Calculated properties

Within r²SCAN+U, Nb$_{2}$MnBa$_{3}$O$_{9}$ (#164) is found to have a cell volume of 211.1 Å³ and a number of formula units Z of 1. Within PBE, TaGaO$_{4}$ (#26) is found to have a cell volume of 151.5 Å³, a number of formula units Z of 2 and a volume per atom of 12.63 Å³. wolframite TaInO$_{4}$ (#13) was studied in HSE06, where its cell volume (12 atoms) equals 145.1 Å³. Al$_{6}$AuCuLa$_{6}$Si$_{4}$ (#189) was studied in SevenNet-0 (machine-learned potential), where its cell volume equals 401.3 Å³ and its number of atoms in the cell equals 18. AlTaO4 (R-3m) was studied in PBE, where its cell volume (hexagonal axes, Z = 3) equals 174.7 Å³. SnSi$_{3}$C$_{2}$Ge$_{2}$ (#42) was studied in PBEsol, where its cell volume equals 521.9 Å³ and its number of formula units Z equals 4. Sr12GeAs3N4 (Pm) was studied in r²SCAN, where its cell volume (Z = 1) equals 530.4 Å³ and its volume per atom equals 26.52 Å³. SnV$_{2}$Mg$_{5}$Cs$_{2}$ (#139) was studied in PBE, where its cell volume (20 atoms) equals 671.6 Å³. SnTiBa$_{2}$O$_{6}$ (#225) was studied in LDA, where its cell volume equals 521.5 Å³ and its number of atoms in the cell equals 40. Within r²SCAN, W$_{2}$TaTiC$_{4}$ (#166) is found to have a cell volume (hexagonal axes, 24 atoms) of 251.3 Å³. NiRhHg$_{3}$Mg (#12) was studied in HSE06, where its cell volume (Z = 2) equals 240.6 Å³ and its volume per atom equals 20.05 Å³. Within PBE, Ta$_{2}$CeB$_{2}$N$_{2}$ (#166) is found to have a cell volume (hexagonal axes, 21 atoms) of 235.0 Å³.